{"compound": "Br1 Cl6 Mo1 Rb2", "space_group": "P1", "method": "r2SCAN+U+rVV10", "unit cell volume (Z = 1) [Å³]": 311.9}
{"compound": "Cd1 Mg1 Te6 Zn4", "space_group": "P3m1", "method": "DFT-HSE06", "cell volume [Å³]": 368.9, "number of formula units Z": 1}
{"compound": "Mg5 S4 Te2 Zn1", "space_group": "P3m1", "method": "PET-MAD-S 1.6+D3(BJ) (machine-learned potential)", "unit-cell volume [Å³]": 299.7, "number of formula units Z": 1}
{"compound": "As1 Ca1 Cd1 I1", "space_group": "P-6m2", "method": "SCAN", "volume of the conventional unit cell (4 atoms) [Å³]": 137.4}
{"compound": "As1 Cs2 Rb1", "space_group": "Fm-3m", "method": "r2SCANh", "volume of the conventional unit cell [Å³]": 672.4, "number of atoms in the cell": 16}
{"compound": "Ge1 Si5 Ti3", "space_group": "C2", "method": "DFT-r2SCAN", "cell volume (18 atoms) [Å³]": 257.0, "volume per atom [Å³]": 14.28}
{"compound": "Ni1 Pt3 S4", "space_group": "P42/m", "method": "DFT-r2SCAN", "unit cell volume (Z = 2) [Å³]": 265.0}
{"compound": "O3 Pt1 Zn1", "space_group": "R3c", "method": "r2SCAN+D3(BJ)", "conventional cell volume (hexagonal axes) [Å³]": 314.5, "number of atoms in the cell": 30}
{"compound": "Cd2 Ru1 Zr3", "space_group": "P4/mmm", "method": "r2SCAN+D3(BJ)", "cell volume V (Z = 1) [Å³]": 119.0}
{"compound": "Al3 Hf1 Sc1 V1", "space_group": "R3m", "method": "DFT-r2SCAN", "unit-cell volume (hexagonal axes, Z = 3) [Å³]": 319.0}
{"compound": "Ca1 O6 V2", "space_group": "C222", "method": "DFT-r2SCAN", "unit cell volume (Z = 6) [Å³]": 735.5, "volume per atom [Å³]": 13.62}
{"compound": "CaNi4CuSi3", "space_group": "Cmcm", "method": "DFT-r2SCAN", "unit cell volume [Å³]": 496.8, "number of formula units Z": 4}
{"compound": "Cr1 Na1 O2", "space_group": "C2/m", "method": "PET-OMat-S (machine-learned potential)", "cell volume [Å³]": 86.00, "number of formula units Z": 2}
{"compound": "B2NP", "space_group": "Cm", "method": "MACE-MPA-0 (machine-learned potential)", "unit cell volume (Z = 2) [Å³]": 78.80, "volume per atom [Å³]": 9.850}
{"compound": "Al1 Ga3 Hf3 Tl5", "space_group": "F222", "method": "DFT-r2SCAN", "unit cell volume (48 atoms) [Å³]": 991.7, "volume per atom [Å³]": 20.66}
{"compound": "F3 In1 V1", "space_group": "Pm-3m", "method": "PBEsol+U", "unit cell volume (5 atoms) [Å³]": 72.70}